1. Si₅GeN₈ in Cc: DFT (PBE) unit cell volume 614.9 Å³, number of formula units Z 4
2. SrBiS2Cl in C2/m: DFT (PBEsol) cell volume (Z = 4) 564.3 Å³
3. Ba3AgS2 in Cmcm: r2SCAN+rVV10 cell volume V 808.3 Å³, number of atoms in the cell 24
4. La₂Al₂S in C2/m: HISS unit-cell volume 255.2 Å³, number of atoms in the cell 10, volume per atom 25.52 Å³
5. Cu₂GaAl in Pmmn: DFT (r2SCAN) unit cell volume 104.7 Å³, number of formula units Z 2, volume per atom 13.09 Å³
6. Cu4SiAs3P5 in P1: hybrid DFT (HSE06) cell volume 457.6 Å³, number of atoms in the cell 26
7. HfGaIr₂ in Fm3̄m: DFT (r2SCAN) volume of the conventional unit cell 251.4 Å³, number of atoms in the cell 16
8. Ba₂LaRuO₆ in R3̄: hybrid DFT (HSE06) (remark: not the ground state) volume of the conventional unit cell (hexagonal axes) 465.7 Å³, number of atoms in the cell 30, volume per atom 15.52 Å³